{"compound": "In2TeS4", "space_group": "I4/m, No. 87", "method": "r²SCAN+rVV10", "unit cell volume (14 atoms) [Å³]": 357.7}
{"compound": "AgEuSF", "space_group": "P4/nmm, No. 129", "method": "SevenNet-l3i5 (machine-learned potential)", "unit cell volume (Z = 2) [Å³]": 151.4}
{"compound": "Rb3CuAg2P2", "space_group": "C2/m", "method": "r2SCAN meta-GGA", "cell volume [Å³]": 443.0, "number of formula units Z": 2}
{"compound": "Mo4VGeB2", "space_group": "I4/mcm, No. 140", "method": "r2SCAN meta-GGA", "conventional cell volume (Z = 4) [Å³]": 399.7}
{"compound": "CoTiLiGe", "space_group": "F-43m, No. 216", "method": "r²SCAN+rVV10", "cell volume [Å³]": 192.0, "number of formula units Z": 4, "volume per atom [Å³]": 12.00}
{"compound": "BAs (boron monoarsenide)", "space_group": "P63/mmc, No. 194", "method": "GFN1-xTB (tight binding)", "remark": "doubtful: it relaxed to a cell whose proportions differ from the given one's by over 8%", "volume of the conventional unit cell [Å³]": 46.08, "number of formula units Z": 2, "volume per atom [Å³]": 11.52}
{"compound": "Hf3Al3C", "space_group": "Fd-3m", "method": "r2SCAN meta-GGA", "unit-cell volume [Å³]": 1835, "number of formula units Z": 16, "volume per atom [Å³]": 16.38}
{"compound": "C16H28N2O2Zn", "space_group": "C2, No. 5", "method": "r²SCAN+D3(BJ)", "remark": "doubtful: the cell isn't fully relaxed", "cell volume V (Z = 4) [Å³]": 1664, "volume per atom [Å³]": 8.491}
{"compound": "In3AlSbAs3", "space_group": "R3m", "method": "r2SCAN meta-GGA", "unit cell volume (hexagonal axes) [Å³]": 688.6, "number of atoms in the cell": 24, "volume per atom [Å³]": 28.69}
{"compound": "CoSn-type PbRh", "method": "OFR2", "unit cell volume [Å³]": 123.8, "number of atoms in the cell": 6}
{"compound": "Sn2PtLaSi", "space_group": "I4mm, No. 107", "method": "HSE06 hybrid DFT", "unit-cell volume [Å³]": 227.7, "number of atoms in the cell": 10}
{"compound": "Co2Mn", "space_group": "Cmcm, No. 63", "method": "r2SCAN meta-GGA", "unit-cell volume (Z = 4) [Å³]": 120.0, "volume per atom [Å³]": 10.00}
{"compound": "Bi4Ag3YBa2", "space_group": "P-4m2, No. 115", "method": "r²SCAN+rVV10", "volume of the unit cell [Å³]": 306.8, "number of formula units Z": 1, "volume per atom [Å³]": 30.68}
{"compound": "NbSbSe4", "space_group": "P2/m, No. 10", "method": "r²SCAN+rVV10", "cell volume [Å³]": 152.0, "number of atoms in the cell": 6}
{"compound": "NiHf5", "space_group": "P4/mmm, No. 123", "method": "HSE06 hybrid DFT", "unit cell volume (6 atoms) [Å³]": 122.6}
{"compound": "ZrZn2O4", "space_group": "Imma, No. 74", "method": "rigid-ion Morse (force field)", "cell volume V [Å³]": 327.2, "number of formula units Z": 4}
{"compound": "Mg2TiGeO6", "space_group": "R3", "method": "DFT-LDA", "volume of the conventional unit cell (hexagonal axes, 30 atoms) [Å³]": 291.5, "volume per atom [Å³]": 9.716}
{"compound": "Ge2Si3", "space_group": "Cm", "method": "DFT (PBE)", "unit cell volume [Å³]": 434.4, "number of atoms in the cell": 20, "volume per atom [Å³]": 21.72}
{"compound": "TlRb2Ge3F9", "space_group": "P3c1, No. 158", "method": "r2SCAN meta-GGA", "cell volume V [Å³]": 605.1, "number of formula units Z": 2, "volume per atom [Å³]": 20.17}
{"compound": "Al2SbBi", "space_group": "Pm, No. 6", "method": "PET-OMat-S (machine-learned potential)", "unit cell volume (4 atoms) [Å³]": 127.2}
{"compound": "rutile-type ZrO2", "space_group": "P42/mnm", "method": "WC", "conventional cell volume [Å³]": 75.78, "number of formula units Z": 2}
{"compound": "L12 PtNi3", "method": "DFT (PBE)", "unit cell volume (4 atoms) [Å³]": 48.88}
{"compound": "ZrGeO4 (zirconium orthogermanate)", "space_group": "P-4m2, No. 115", "method": "DFT (PBEsol)", "unit cell volume [Å³]": 63.31, "number of formula units Z": 1}
{"compound": "Ti4Sn3SrO12", "space_group": "Amm2, No. 38", "method": "DFT (PBEsol)", "unit cell volume [Å³]": 518.9, "number of atoms in the cell": 40}